{"formula": "CsTl3CO3Cl2", "sg": "Pm", "xc": "r²SCAN+rVV10", "unit cell volume (Z = 1) [Å³]": 241.7}
{"formula": "Br (elemental bromine)", "sg": "Fmmm", "xc": "HSE06+D3", "unit cell volume [Å³]": 319.3, "number of atoms in the cell": 8}
{"formula": "tetragonal strontium dicarbide", "sg": "I4/mmm", "xc": "PET-OMAD-S (machine-learned potential)", "unit cell volume (6 atoms) [Å³]": 110.6, "volume per atom [Å³]": 18.43}
{"formula": "AlAs (aluminium arsenide)", "xc": "GFN1-xTB (tight binding)", "unit cell volume [Å³]": 173.3, "number of atoms in the cell": 8}
{"formula": "β-InSe", "sg": "P63/mmc", "xc": "DFT (LDA)", "unit cell volume [Å³]": 224.9, "number of atoms in the cell": 8}
{"formula": "Cu6BiSe6", "sg": "Pnma", "xc": "DFT-r2SCAN", "unit cell volume [Å³]": 1038, "number of formula units Z": 4}
{"formula": "IrScSi3", "sg": "I4mm", "xc": "PET-OMat-S (machine-learned potential)", "unit cell volume (10 atoms) [Å³]": 164.4}
{"formula": "NiSnCl6", "sg": "P-31c", "xc": "r²SCAN+rVV10", "unit cell volume (Z = 2) [Å³]": 380.0}